Computed values

Calculations on H₂Hf₂Os (I4/mmm) with r²SCAN yield an E_hull of 0.0 meV per atom, a cohesive energy of 5.76 eV/atom, an electronic density of states at the Fermi level N(EF) of 0.12 per eV per atom, a band-structure Sommerfeld coefficient γ_band of 1.40 mJ/(mol K²), a mass density of 14.97 g/cc and a ΔHf (incl. SOC) of -0.663 eV/atom. Calculations on Ba₂IrO₄ (I4₁/acd) with r²SCAN yield a molar heat capacity at constant volume at 50 K of 39.2 J/(mol K), a molar heat capacity at constant volume at 100 K of 84.0 J/(mol K), a molar heat capacity at constant volume at 200 K of 130.9 J/(mol K), a molar heat capacity at constant volume at 298 K of 150.5 J/(mol K), a molar heat capacity at constant volume at 600 K of 167.3 J/(mol K) and a molar heat capacity at constant volume at 1000 K of 172.2 J/(mol K). With PBEsol+DMFT, we obtain for CsCl-type GaRu a γ of 5.318 mJ/(mol K²). Calculations on IrV (Pm3̄m) with PBEsol+DMFT yield a γ of 22.54 mJ/(mol K²). Calculations on CrIr8 (I4/mmm) with r²SCAN yield an E_hull of 33 meV per atom, a cohesive energy of 6.81 eV/atom, an electronic density of states at the Fermi level N(EF) of 0.78 per eV per atom, a band-structure Sommerfeld coefficient γ_band of 16.47 mJ/(mol K²), a mass density of 20.94 g/cc and a ΔHf (incl. SOC) of -0.097 eV/atom. With r²SCAN, we obtain for Ag₃Br₂F₆In (C2/m) an E_hull of 56 meV per atom, a cohesive energy of 3.08 eV/atom, an electronic density of states at the Fermi level N(EF) of 0.34 per eV per atom, a band-structure Sommerfeld coefficient γ_band of 9.5 mJ/(mol K²) and a mass density of 5.54 g/cc. Calculations on C₂O₆RhYb (P1̄) with r²SCAN yield an E_hull of 92 meV per atom, a cohesive energy of 5.68 eV/atom, an electronic density of states at the Fermi level N(EF) of 0.59 per eV per atom, a band-structure Sommerfeld coefficient γ_band of 14.0 mJ/(mol K²), a mass density of 5.77 g/cc and a ΔHf (incl. SOC) of -1.713 eV/atom. Calculations on La₂Y (R3̄m) with r²SCAN yield an E_hull of 47 meV per atom, a cohesive energy of 3.95 eV/atom, a band-structure Sommerfeld coefficient γ_band of 8.31 mJ/(mol K²) and a mass density of 5.54 g/cc.